Crystal  Space group  Functional  Remark  Result
tetragonal As2Ta  P4/nmm, tetragonal  PET-OMAD-S (machine-learned potential)  -  unit cell volume (Z = 2) 103.8 Å³; volume per atom 17.30 Å³
monoclinic O5PV  C2/c, monoclinic  WC  -  unit cell volume (Z = 4) 315.5 Å³
orthorhombic NbPRh  Pnma, orthorhombic  r2SCAN  -  unit cell volume (12 atoms) 170.2 Å³; volume per atom 14.18 Å³
trigonal AlGaInP3  P3m1, trigonal  PBE  -  unit cell volume (6 atoms) 137.7 Å³
trigonal Co2LaMgSb2  P-3m1, trigonal  WC  -  unit cell volume (6 atoms) 118.5 Å³
FeGaTe2  C2/m  r²SCAN+rVV10  -  unit cell volume (Z = 4) 447.2 Å³
trigonal Al3N2P  P3m1, trigonal  PBEsol  -  unit cell volume (Z = 1) 79.14 Å³
Ga4AlAs2PSb2  Cm  PET-OMAD-S+D3(BJ) (machine-learned potential)  -  unit cell volume 470.1 Å³; number of formula units Z 2
trigonal Ga5InP3Sb3  P3m1, trigonal  r2SCAN  -  unit cell volume (Z = 1) 304.1 Å³
δ-Er2S3  P21/m  PBEsol  -  unit cell volume (Z = 6) 669.9 Å³
Pt4Bi5P3  R3  PBE  -  unit cell volume (hexagonal axes, Z = 3) 799.8 Å³
NiO  Fm-3m  PBE  not the ground state; doubtful  unit cell volume 72.07 Å³; number of formula units Z 4
orthorhombic Ge2S3Sc5  Cmmm, orthorhombic  r2SCAN  -  unit cell volume (Z = 2) 366.0 Å³
LaOs2Ge2  I4/mmm  HSE06  -  unit cell volume (Z = 2) 187.4 Å³
tetragonal CaN4Si2Zn  I-4, tetragonal  PBEsol  -  unit cell volume (16 atoms) 179.2 Å³; volume per atom 11.20 Å³
RuAl2  I4/mmm  r2SCAN  -  unit cell volume 82.14 Å³; number of formula units Z 2